DFT results

r2SCAN gives the (210) surface plane of RhSbS in P2<sub>1</sub>3 (terminated by S over S and 2 Rh, from the bulk band edges) a surface electron affinity of 4.28 eV.

LDA gives the (110) surface plane of CsTiSeS<sub>2</sub> in P-1 (3.4 Å film) a surface electron affinity of 3.34 eV.

r2SCAN predicts that the (100) surface plane of K<sub>2</sub>Mn<sub>3</sub>S<sub>4</sub> in P2/c (terminated by a half layer of K over 2 S, from the bulk band edges) has a surface electron affinity of 0.20 eV.

rev-vdW-DF2 predicts that the (100) surface of CdHg2STe2 in Imm2 (8.9 Å film) has a surface electron affinity of 4.70 eV.

PBEsol gives a two-dimensional structure of Bi<sub>2</sub>O<sub>2</sub>ClBr (under -2% of biaxial strain in its plane) (remark: doubtful) an electron affinity of 4.49 eV.

r2SCAN gives the (100) surface plane of Na<sub>3</sub>SbO<sub>3</sub> in I-43m (terminated by Na over 2 Na, from the bulk band edges) a surface electron affinity of 0.84 eV.

r2SCAN predicts that the (10-4) surface plane of Ge<sub>7</sub>Si<sub>9</sub> in P1 (terminated by Ge<sub>4</sub>Si<sub>4</sub> over Ge<sub>3</sub>Si<sub>5</sub>, from the bulk band edges) has a surface electron affinity of 4.18 eV.

r2SCAN predicts that the (0001) surface of BaGa(BO3)F2 in P63/m (ending in GaBO3 over F, from the bulk band edges) has a surface electron affinity of 1.74 eV.

HSE06 predicts that the (010) surface plane of monoclinic Li<sub>2</sub>Mn(SO<sub>4</sub>)<sub>2</sub> (terminated by O (out of LiO<sub>2</sub>) over SO, LiO (out of LiO<sub>2</sub>) and O, from the bulk band edges) has a surface electron affinity of 2.39 eV.

HSE06 predicts that the (001) surface of BiF2Cl in Cmcm (10.8 Å film) has a surface electron affinity of 4.26 eV.

r2SCAN gives the (001) surface plane of Hf<sub>2</sub>Pd<sub>2</sub>InSb in I-42d (terminated by Hf<sub>2</sub>InSb over 2 Pd, from the bulk band edges) a surface electron affinity of 3.83 eV.

r2SCAN+rVV10 predicts that the (130) surface plane of SrCaMgSbP in Cmc2<sub>1</sub> (terminated by Ca over Mg, from the bulk band edges) has a surface electron affinity of 2.19 eV.

HSE06 gives the (10-14) surface of GaCr(BO3)2 in R-3 (ending in 2 O over GaCrB2O2, from the bulk band edges) a surface electron affinity of 3.35 eV.

r2SCAN+U gives the (10-11) surface plane of 6H-A Ba<sub>3</sub>NiSb<sub>2</sub>O<sub>9</sub> (terminated by a half layer of Ni over Ba<sub>2</sub>O<sub>5</sub>, from the bulk band edges) a surface electron affinity of 1.93 eV.

r2SCAN gives the (01-12) surface plane of Sc<sub>2</sub>(SO<sub>4</sub>)<sub>3</sub> in R-3c (terminated by O over SO<sub>2</sub>, from the bulk band edges) a surface electron affinity of 3.63 eV.

r2SCAN+rVV10 predicts that the (111) surface plane of C<sub>10</sub>H<sub>8</sub>CoN<sub>6</sub>O<sub>4</sub>S<sub>2</sub> in P-1 (terminated by H over CHO, CN (out of CHN) and CHN, from the bulk band edges) has a surface electron affinity of 3.60 eV.

r2SCAN+rVV10 gives the (100) surface plane of CuInGeSe<sub>4</sub> in I-4 (terminated by a half layer of Se over a half layer of Se and CuInGe, from the bulk band edges) a surface electron affinity of 4.85 eV.

r2SCAN predicts that the (0001) surface plane of Sr<sub>3</sub>GeN<sub>3</sub> in R-3 (terminated by 3 Sr over Ge, from the bulk band edges) has a surface electron affinity of 2.23 eV.

MGGAC predicts that a two-dimensional structure of Mo<sub>2</sub>S<sub>2</sub>SeTe (+1.6% biaxial strain in its plane) (remark: doubtful) has an electron affinity of 4.86 eV.

PBEsol gives the (010) surface plane of LaSeO<sub>3</sub>F in P2<sub>1</sub>/m (14.7 Å film) (remark: doubtful: the cells may differ in a second way, such as a distortion that only some of them made, so their differences needn't come from the stated change) a surface electron affinity of 2.61 eV.

r2SCAN+rVV10 gives the (10-10) surface plane of BaCa<sub>2</sub>Sb<sub>2</sub> in P-3m1 (terminated by a half layer of Ba over CaSb, from the bulk band edges) a surface electron affinity of 1.72 eV.

r2SCAN predicts that the (100) surface plane of BaGd<sub>2</sub>O<sub>4</sub> in Pnma (terminated by a half layer of Ba over O, from the bulk band edges) has a surface electron affinity of -0.33 eV.

r2SCAN+rVV10 gives the (100) surface of VF5 in Pnma (ending in 2 F (out of VF2) over half a plane of F, half a plane of F, V, V (out of VF2), F, 3 F, 3 F, F, VF2, V and 4 F, from the bulk band edges) a surface electron affinity of 7.17 eV.

r2SCAN+U gives the (001) surface plane of nickelpicromerite (K<sub>2</sub>Ni(SO<sub>4</sub>)<sub>2</sub>·6H<sub>2</sub>O) (terminated by H over a half layer of H, OH, 2 O, KH and SO<sub>2</sub>H, from the bulk band edges) a surface electron affinity of 1.63 eV.

r2SCAN+rVV10 gives the (101) surface plane of cotunnite-type PbBr<sub>2</sub> in Pnma (terminated by Br over Pb, from the bulk band edges) a surface electron affinity of 3.54 eV.

r2SCAN gives the (110) surface of Ca2ZnGe2O7 in P-421m (ending in GeO over 2 O, from the bulk band edges) a surface electron affinity of 2.83 eV.

r2SCAN gives the (10-11) surface plane of Cu<sub>6</sub>GeWS<sub>8</sub> in P6<sub>3</sub>mc (terminated by 2 S over Cu, from the bulk band edges) a surface electron affinity of 4.77 eV.

HSE06 gives the (101) surface plane of Ba<sub>2</sub>SrAs<sub>4</sub> in Fdd2 (terminated by 2 As over Sr, from the bulk band edges) a surface electron affinity of 2.97 eV.

r2SCAN gives the (010) surface plane of Sr<sub>2</sub>MnZrS<sub>5</sub> in Cmc2<sub>1</sub> (terminated by a half layer of S over MnS, from the bulk band edges) a surface electron affinity of 5.11 eV.

HSE06 gives the (10-1) surface plane of Y<sub>2</sub>Bi<sub>2</sub>O<sub>7</sub> in P2<sub>1</sub> (terminated by O over Bi, from the bulk band edges) a surface electron affinity of 3.35 eV.

HSE06 gives the (101) surface of Ba2ZnGe2O7 in P-421m (ending in O (out of GeO) over Ba, 2 O, Ge (out of GeO) and ZnO, from the bulk band edges) a surface electron affinity of 1.62 eV.

HSE06 gives the (110) surface plane of Ba<sub>3</sub>ZrS<sub>5</sub> in I4/mcm (terminated by BaS<sub>2</sub> over Ba<sub>2</sub>Zr<sub>2</sub>S<sub>4</sub>, from the bulk band edges) a surface electron affinity of 2.53 eV.